compound; theory; conventional cell volume [Å³]; number of atoms in the cell
wurtzite HgS; Stillinger-Weber (force field); 100.5; 4